When the (331) face of TaMnCo$_{4}$ (F$\bar{4}$3m) is calculated with r2SCAN, the specific surface energy is 2.77 J m-2.

We ran r2SCAN+rVV10 on the (01$\bar{1}$3) face of HgSbP (P3m1) (remark: perhaps lowered by a distortion) and found that its specific surface energy is 0.40 J m-2.

We ran r2SCAN+rVV10 on the (001) face of PbTe$_{3}$ (P4/mmm) and found that its specific surface energy is 0.36 J m-2.

We ran r2SCAN on the (100) face of MgSc$_{2}$WO$_{4}$N$_{2}$ (P1) and found that its specific surface energy is 1.54 J m-2.

When the (11$\bar{2}$0) face of ZnAlPSe (R3m) (top layer ZnAlPSe, then ZnAlPSe) is calculated with r2SCAN, the specific surface energy is 0.72 J m-2.

When the (0001) face of YBiO$_{3}$ (R$\bar{3}$) (9.8-Å-thick slab) is calculated with MACE-MPA-0 (machine-learned potential), the specific surface energy is 0.71 J m-2.

We ran r2SCAN on the (001) surface of Nb4N5 (I4/m) (ending in Nb4N5 over Nb4N5) and found that its specific surface energy is 1.34 J m-2.

We ran PET-MAD-S 1.6 (machine-learned potential) on the (100) face of β-TiCu$_{4}$ (6.7-Å-thick slab) and found that its specific surface energy is 1.95 J m-2.

When the (103) face of Cr$_{3}$Al$_{4}$ (I4/mmm) (top layer half a layer of Cr, then Cr and Al) is calculated with r2SCAN, the specific surface energy is 1.90 J m-2.

When the (11$\bar{2}$0) face of Ni$_{2}$Sn (P6$_{3}$/mmc) (spin-restricted) is calculated with r2SCAN+rVV10, the specific surface energy is 1.47 J m-2.

When the (11$\bar{2}$0) face of ordered Mg$_{0.25}$Hg$_{0.5}$Zn$_{0.25}$S (R3m) (6.0-Å-thick slab) is calculated with AM05 (remark: doubtful: it includes the strain energy of another functional's geometry), the specific surface energy is 0.40 J m-2.

When the (110) surface of NdFe6Ga6 (Immm) is calculated with r2SCAN, the specific surface energy is 1.65 J m-2.

We ran CHGNet 0.3.0 (machine-learned potential) on the (001) surface of EuCoO3 (Pnma) (10.5 Å film) and found that its specific surface energy is 0.55 J m-2.

When the (11$\bar{2}$1) face of Y$_{2}$AgGaO$_{5}$ (P31m) is calculated with r2SCAN, the specific surface energy is 1.26 J m-2.

When the (100) face of LaZr$_{2}$Ir$_{2}$ (I4/mmm) (4.5-Å-thick slab) is calculated with PET-OMAD-S (machine-learned potential), the specific surface energy is 1.40 J m-2.

We ran N12 on the (010) face of Ta$_{5}$Mo (Cmmm) (6.9-Å-thick slab) and found that its specific surface energy is 2.84 J m-2.

When the (2-1-13) surface of Nb4Mn4Fe9Os3Ge4 (R3) is calculated with r2SCAN+rVV10, the specific surface energy is 2.66 J m-2.

When the (10$\bar{1}$2) face of VS (P6$_{3}$/mmc) is calculated with r2SCAN, the specific surface energy is 1.22 J m-2.

We ran HSE06 on the (010) face of ordered CdS$_{0.4}$Se$_{0.2}$Te$_{0.4}$ (Cm) (8.7-Å-thick slab) and found that its specific surface energy is 0.27 J m-2.

We ran r2SCAN+rVV10 on the (010) surface of Y5PtBi2 (Pnma) (ending in Bi over Y) and found that its specific surface energy is 1.24 J m-2.

We ran r2SCAN on the (130) face of Zr$_{3}$GaN (Cmcm) (top layer Ga, then Zr) and found that its specific surface energy is 1.77 J m-2.

When the (100) face of RbCrI$_{3}$ (C2/m) (20.4-Å-thick slab) is calculated with HSE12 (remark: doubtful: it includes the strain energy of another functional's geometry), the specific surface energy is 0.07 J m-2.

When the (11$\bar{2}$0) face of InSe (R$\bar{3}$) is calculated with r2SCAN+rVV10, the specific surface energy is 0.36 J m-2.

When the (100) face of Sr$_{3}$GeO (Pnma) (10.6-Å-thick slab) is calculated with PET-OMAD-S (machine-learned potential), the specific surface energy is 0.51 J m-2.

We ran r2SCAN+rVV10 on the (001) surface of KB5O7(OH)2·H2O (P21/c) (ending in H over O (out of B2O), O2H (out of O3H), half a plane of O, O (out of O3H), B, B (out of BO), 2 B and O) and found that its specific surface energy is 0.44 J m-2.

We ran r2SCAN on the (11$\bar{1}$) face of Na$_{2}$MgSnSi$_{4}$O$_{12}$ (C2) (remark: may be polar) and found that its specific surface energy is 1.21 J m-2.

When the (11-21) surface of Mg6Cu2In (P-62m) is calculated with r2SCAN (remark: perhaps lowered by a distortion), the specific surface energy is 0.66 J m-2.

When the (100) surface of Cs2AgCuBr6 (I4/mmm) (3.7 Å film) is calculated with HSE06, the specific surface energy is 0.11 J m-2.

When the (011) face of BaAgScSe$_{2}$S (Cmcm) (top layer Ag, then SeS) is calculated with r2SCAN, the specific surface energy is 0.42 J m-2.

When the (011) face of CoGaAl$_{2}$O$_{6}$ (P2/c) (spin-restricted) is calculated with r2SCAN, the specific surface energy is 1.76 J m-2.

We ran r2SCAN on the (20$\bar{1}$) face of Sr$_{7}$PdGa$_{16}$Te$_{16}$Se$_{16}$ (C2) and found that its specific surface energy is 0.37 J m-2.

We ran r2SCAN on the (112) face of Mn$_{3}$Ga (I4/mmm) and found that its specific surface energy is 1.39 J m-2.